With r2SCAN, we obtain for La3InO6 (Cmc2_1) a unit cell volume of 657.6 Å³ and a number of formula units Z of 4. With PBE+D3(BJ), we obtain for AlSb (aluminum antimonide) a conventional cell volume of 231.8 Å³ and a number of formula units Z of 4. With GFN1-xTB (tight binding), we obtain for B2PN (Amm2) (remark: doubtful: it relaxed to a cell whose proportions differ from the given one's by over 8%) a volume of the conventional unit cell of 94.25 Å³ and a number of formula units Z of 2. With PBEsol, we obtain for GeSi2N4 (Cc) a unit cell volume of 287.1 Å³ and a number of formula units Z of 4. Calculations on HfZr2VN4 (Pmmm) with PBEsol yield a unit cell volume of 88.17 Å³ and a number of formula units Z of 1. With r2SCAN+rVV10, we obtain for Ag2CrO2 (P-3m1) a cell volume of 64.25 Å³ and a number of formula units Z of 1. Calculations on ZnSe (zinc selenide) with PBEsol+D3(BJ) yield a unit cell volume (Z = 4) of 173.1 Å³ and a volume per atom of 21.63 Å³. Calculations on HfZrN2 (Pmmn) with MACE-MPA-0 (machine-learned potential) yield a unit cell volume of 95.52 Å³ and a number of formula units Z of 2. With rigid-ion Morse (force field), we obtain for ordered Sn0.5Si0.5O2 (R-3m) a unit cell volume (hexagonal axes) of 810.8 Å³ and a number of atoms in the cell of 36. With PBEsol, we obtain for Mg4RhPd2Ag (R-3m) a unit cell volume (hexagonal axes) of 377.7 Å³ and a number of formula units Z of 3. Calculations on CaAgSb (P6_3mc) with PBEsol yield a cell volume V of 144.2 Å³ and a number of atoms in the cell of 6. With HSE06, we obtain for BeWO4 (beryllium tungstate) (F-43m) a unit cell volume of 473.8 Å³ and a number of atoms in the cell of 24. Calculations on AlInGa4As6 (C222) with PBE+D3(BJ) yield a conventional cell volume of 573.7 Å³ and a number of formula units Z of 2. Calculations on Ga2GeO5 (Imm2) with r2SCAN yield a cell volume (16 atoms) of 170.9 Å³. With WC, we obtain for LaAsO4 (lanthanum arsenate) (I4_1/amd) a cell volume V of 362.5 Å³ and a number of formula units Z of 4. With HSE06, we obtain for CsAu3Se2 (P-3m1) a unit cell volume (Z = 1) of 206.6 Å³. Calculations on CSi2 (P-3m1) with PBEsol yield a cell volume of 76.37 Å³, a number of formula units Z of 2 and a volume per atom of 12.73 Å³. Calculations on WSe3O12 (C2) with PET-MAD-S 1.6 (machine-learned potential) yield a unit cell volume of 308.8 Å³, a number of atoms in the cell of 32 and a volume per atom of 9.651 Å³. Calculations on Sm5Co7BH9 (P4/nmm) with r2SCAN yield a conventional cell volume (Z = 2) of 544.3 Å³. Calculations on NaYO2 (R-3m) with PBE yield a cell volume (hexagonal axes) of 169.8 Å³ and a number of formula units Z of 3. Calculations on Lu2WO6 (C2/c) with r2SCAN yield a cell volume of 874.8 Å³ and a number of formula units Z of 8. With LDA, we obtain for HfSnTeS3 (Pm) a volume of the conventional unit cell (6 atoms) of 144.8 Å³ and a volume per atom of 24.13 Å³. Calculations on Al3B2Sb5 (I-4m2) with PET-MAD-S 1.6+D3(BJ) (machine-learned potential) yield a unit cell volume of 484.0 Å³ and a number of atoms in the cell of 20. With r2SCAN+rVV10, we obtain for GaAl2Te3 (C2/m) a unit-cell volume (Z = 4) of 749.3 Å³. Calculations on Cs2Fe2V2O9 (P-3m1) with r2SCAN+U yield a unit cell volume (Z = 1) of 260.1 Å³ and a volume per atom of 17.34 Å³. Calculations on MgNbC2 (P4/mmm) with r2SCAN yield a conventional cell volume (Z = 1) of 45.17 Å³. Calculations on DyNiGa2 (Cmcm) with r2SCAN yield a cell volume (16 atoms) of 271.2 Å³. With r2SCAN, we obtain for Mo3Co2Si3 (Cmcm) a cell volume V of 413.1 Å³ and a number of atoms in the cell of 32. Calculations on VWB4 (Pmma) with r2SCAN+rVV10 yield a cell volume (12 atoms) of 99.00 Å³ and a volume per atom of 8.250 Å³. Calculations on MgNbSb (P4/nmm) with rSCAN yield a volume of the conventional unit cell (6 atoms) of 129.0 Å³. Calculations on BaNiLiGa (R3m) with PET-OMat-S (machine-learned potential) yield a volume of the conventional unit cell (hexagonal axes, Z = 3) of 276.8 Å³. With MACE-MPA-0 (machine-learned potential), we obtain for CoCu2Ti (P4mm) a volume of the unit cell (4 atoms) of 50.71 Å³ and a volume per atom of 12.68 Å³.